filled skutterudite YbFe4Sb12 by DFT-r2SCAN → dNN(Fe–Sb) 2.56 Å, dNN(Yb–Sb) 3.41 Å
SrEu2AsCl3 (P4/mmm, tetragonal) by r2SCAN+rVV10 → dNN(Eu–As) 2.98 Å, dNN(Eu–Cl) 2.98 Å, dNN(Sr–Cl) 2.98 Å
Ba12Au5O2 (C2/m, monoclinic) by DFT-r2SCAN → dNN(Ba–O) 2.54 Å, dNN(Ba–Au) 3.16 Å
In4SbSe3 (I4/mmm, tetragonal) by r2SCAN+rVV10 → dNN(In–Se) 2.86 Å, dNN(In–Sb) 2.95 Å
LaNiZn4 (P-6m2) by DFT-r2SCAN → dNN(Ni–Zn) 2.57 Å, shortest Zn–Zn distance 2.57 Å, dNN(La–Ni) 3.05 Å
MnPt9Ge2 (P4/mmm) by DFT-r2SCAN → dNN(Pt–Ge) 2.72 Å, shortest Pt–Pt distance 2.76 Å, dNN(Mn–Pt) 2.77 Å
CeOs4B4 (P42/n) by DFT-r2SCAN → shortest B–B distance 1.78 Å, dNN(Os–B) 2.12 Å, dNN(Ce–B) 2.91 Å
ScGa3N4 (Cm, monoclinic) by DFT-r2SCAN → dNN(Ga–N) 1.93 Å, dNN(Sc–N) 2.03 Å
RbAgPu2Br8 (P2/m) by r2SCAN+rVV10 → dNN(Ag–Br) 2.79 Å, dNN(Pu–Br) 2.81 Å, dNN(Rb–Br) 3.24 Å
C21H15NS2 (P-1, triclinic) by r2SCAN+rVV10 → dNN(C–H) 1.08 Å, dNN(C–N) 1.31 Å, shortest C–C distance 1.36 Å, dNN(C–S) 1.73 Å
MgCdO2 (I-42d, tetragonal) by DFT-r2SCAN → dNN(Mg–O) 1.97 Å, dNN(Cd–O) 2.20 Å
BaIn2Te4 (I4/m, tetragonal) by r2SCAN+rVV10 → dNN(In–Te) 2.82 Å, dNN(Ba–Te) 3.52 Å